DFT results

[r²SCAN] PbBi in #123: conventional cell volume (Z = 1) = 63.40 Å³
[r²SCAN] L21 TiFe2Ge: unit cell volume (Z = 4) = 188.6 Å³
[vdW-DF3-opt1] V3Cu2 in #139: volume of the unit cell (Z = 2) = 123.6 Å³
[WC] hcp Ag in P63/mmc: unit cell volume (2 atoms) = 33.58 Å³, volume per atom = 16.79 Å³
[r²SCAN] TaNiP in #189: cell volume (9 atoms) = 115.6 Å³
[r²SCAN] Pu2H3Cl in P-3m1: cell volume V = 88.62 Å³, number of formula units Z = 1
[r²SCAN+rVV10] NiMnFeSe3 in #11: cell volume = 236.6 Å³, number of formula units Z = 2
[r²SCAN] NaWMoO6 in #99: volume of the unit cell (Z = 1) = 112.3 Å³, volume per atom = 12.48 Å³
[r²SCAN+rVV10] Y2PtSn in #123: unit-cell volume = 94.76 Å³, number of formula units Z = 1
[PET-MAD-S 1.6 (machine-learned potential)] CaY2Ru in #123: cell volume (Z = 1) = 114.0 Å³
[r²SCAN] Cd2SnO4 in C2/m: unit cell volume (14 atoms) = 186.8 Å³
[r²SCAN] MgAu3 in I4/mmm: volume of the conventional unit cell = 138.4 Å³, number of formula units Z = 2
[MACE-MPA-0 (machine-learned potential)] MoWFe2Ga4Ge4 in I-42m: unit cell volume = 374.8 Å³, number of formula units Z = 2, volume per atom = 15.62 Å³
[MACE-MPA-0 (machine-learned potential)] LiCaCu4 in #65: unit cell volume = 193.4 Å³, number of atoms in the cell = 12
[PET-MAD-S 1.6 (machine-learned potential)] pyrite-type SnN2: cell volume V = 131.3 Å³, number of atoms in the cell = 12
[r²SCAN] CaGa5Si3 in P4/nmm: unit cell volume (Z = 2) = 379.1 Å³